First-principles data

Crystal, Symmetry, Case, Theory, Remark, Result
ZnInGaO₄ (zinc indium gallium oxide), R3m, Co-for-In substitution (Co_In), HSE06, further charges may be stable, FWHM at room temperature of the luminescence from electron capture by a centre of charge +1 0.50 eV
perovskite BiInO₃, Pna2₁, vanadium-for-In substitution, r2SCAN with HSE06 band edges, -, FWHM at room temperature of the luminescence from electron capture by a centre of charge +2 0.62 eV
Ga2GeSe, I-42d, Pr on Ga's site, r2SCAN with HSE06 band edges, -, FWHM at room temperature of the luminescence from electron capture by a centre of charge +1 0.30 eV
ordered Ga₀.₁₂₅Al₀.₈₇₅N, Cm, N-on-Ga antisite defect (N_Ga), r2SCAN with HSE06 band edges, -, emission linewidth at room temperature for hole capture by the -1 charge state 0.64 eV
Ca₄TiN₄ (calcium titanium nitride), P1̄, "O-for-N substitution (O_N), site 2i at 0.12 0.17 0.57", r2SCAN with HSE06 band edges, -, emission linewidth at room temperature for hole capture by the 0 charge state 0.47 eV
chalcopyrite CuInTe₂, -, Te-on-In antisite defect (Te_In), r2SCAN+rVV10 with HSE06 band edges, -, emission linewidth at room temperature for hole capture by the -1 charge state 0.27 eV
Mg₂ZnTe₃ (magnesium zinc telluride), Cc, vacant Zn site (Va_Zn), r2SCAN+rVV10 with HSE06 band edges, -, FWHM at room temperature of the luminescence from electron capture by a centre of charge -1 0.32 eV
Ca₅ZnO₆ (calcium zinc oxide), C2/m, "N-for-O substitution (N_O), site 8j at 0.24 0.34 0.75", r2SCAN with HSE06 band edges, further charges may be stable, FWHM at room temperature of the luminescence from electron capture by a centre of charge 0 0.63 eV
Ruddlesden-Popper Ba2SnO4, I4/mmm, Al on Sn's site, r2SCAN with HSE06 band edges, further charges may be stable, FWHM at room temperature of the luminescence from electron capture by a centre of charge 0 0.58 eV
Ca₂MgAs₂ (calcium magnesium arsenide), Cmc2₁, "vacant As site (Va_As), site 4a at 0 0.18 0.75", r2SCAN+rVV10 with HSE06 band edges, -, FWHM at room temperature of the luminescence from electron capture by a centre of charge +2 0.34 eV
K₂GeSe₃, P1̄, "N-for-Se substitution (N_Se), site 2i at 0.28 0.96 0.47", r2SCAN+rVV10 with HSE06 band edges, -, FWHM at room temperature of the luminescence from electron capture by a centre of charge 0 0.46 eV
β-KBH₄, -, Dy-for-K substitution (Dy_K), r2SCAN with HSE06 band edges, -, emission linewidth at room temperature for hole capture by the +1 charge state 0.58 eV